formula	symmetry	theory	remark	result
Li3Pb	Fm-3m	r²SCAN+rVV10	-	volume of the unit cell 292.2 Å³; number of atoms in the cell 16
Bi₂O₂S	Pnnm, No. 58	PBEsol	-	cell volume V (Z = 2) 173.8 Å³
ullmannite-type IrBiSe	-	HSE06	-	unit-cell volume (12 atoms) 250.7 Å³; volume per atom 20.89 Å³
Ba₂MgZn₇	P4̄m2, No. 115	r2SCAN	-	volume of the conventional unit cell (10 atoms) 228.8 Å³
TiTa₂CN₂	P6̄m2, No. 187	PET-OMat-S (machine-learned potential)	-	unit cell volume 64.78 Å³; number of formula units Z 1
RbK2TeH	P4/mmm	revTPSS	-	unit cell volume (5 atoms) 163.5 Å³; volume per atom 32.69 Å³
YCu₃Al₄O₁₂	Im3̄, No. 204	r2SCAN	-	volume of the unit cell 359.2 Å³; number of atoms in the cell 40; volume per atom 8.980 Å³
PdCuZn₂	Fm3̄m, No. 225	AM05	-	volume of the unit cell 208.2 Å³; number of atoms in the cell 16
BaTiSi2O7	P4bm	r2SCAN	-	unit-cell volume (44 atoms) 615.6 Å³; volume per atom 13.99 Å³
CsLiN₂H₄S₂O₆	P1̄, No. 2	r2SCAN	-	volume of the unit cell 406.4 Å³; number of atoms in the cell 32
Ba4SiGeO8	Pmn21	HSE06	-	conventional cell volume 462.5 Å³; number of formula units Z 2
Mg2TeO5	Cmcm	r2SCAN	-	cell volume V (32 atoms) 389.8 Å³
Na₇InS₃	P3̄m1, No. 164	r²SCAN+rVV10	-	unit-cell volume 533.7 Å³; number of atoms in the cell 22
KCuS	Cmcm	r²SCAN+rVV10	-	unit cell volume 317.2 Å³; number of atoms in the cell 12; volume per atom 26.43 Å³
ZrRuCoSi₂	I4̄m2, No. 119	PBE	-	unit-cell volume 146.8 Å³; number of atoms in the cell 10
SiGeN₂F₂	Cmmm, No. 65	LDA	-	cell volume V 117.4 Å³; number of atoms in the cell 12
Ti2V3Al3	Pmmm	r2SCAN	-	volume of the unit cell 120.2 Å³; number of atoms in the cell 8
K₈Ba₄Y₄Se₁₁SI₃Br	P2₁/m, No. 11	r2SCAN	-	volume of the conventional unit cell 2120 Å³; number of formula units Z 2
Co₂Ag	I4/mcm, No. 140	PET-OMat-S (machine-learned potential)	-	conventional cell volume 175.6 Å³; number of formula units Z 4
Li₅O₂Cl	Imm2, No. 44	r2SCAN	-	conventional cell volume (Z = 2) 170.6 Å³
Pt3HgTl2	P6/mmm	r2SCAN	-	unit cell volume (Z = 1) 129.2 Å³
BaNiCl₆	R3̄m, No. 166	PBEsol	-	volume of the conventional unit cell (hexagonal axes) 557.1 Å³; number of atoms in the cell 24
K8Na6Cu30Au15	P4/mmm	r2SCAN	-	volume of the unit cell (59 atoms) 1080 Å³
Cu3Au-type PdCu₃	-	PBEsol	-	conventional cell volume 48.78 Å³; number of formula units Z 1; volume per atom 12.20 Å³
Ru2PdNi2Si10	R3m	PBEsol	-	volume of the conventional unit cell (hexagonal axes) 642.3 Å³; number of atoms in the cell 45
NaHgF₃	R3c, No. 161	LDA	doubtful: it relaxed to a cell whose proportions differ from the given one's by over 8%	volume of the conventional unit cell (hexagonal axes) 395.8 Å³; number of atoms in the cell 30; volume per atom 13.19 Å³
SnSe	R3m, No. 160	r²SCAN+rVV10	-	unit cell volume (hexagonal axes) 162.1 Å³; number of atoms in the cell 6
SmFeGe	P4/nmm, No. 129	PET-OMat-S (machine-learned potential)	-	volume of the conventional unit cell (Z = 2) 116.0 Å³
Mg6PbO8	Fm-3m	LDA	-	volume of the unit cell (60 atoms) 618.3 Å³
Na₇O₂Br₃	I4/mmm, No. 139	r2SCAN	-	cell volume 485.8 Å³; number of atoms in the cell 24
NaScS₂	P6₃/mmc, No. 194	PBEsol	-	volume of the conventional unit cell (8 atoms) 158.9 Å³
ScZrNS	R3m, No. 160	r2SCAN	-	cell volume (hexagonal axes, 12 atoms) 176.6 Å³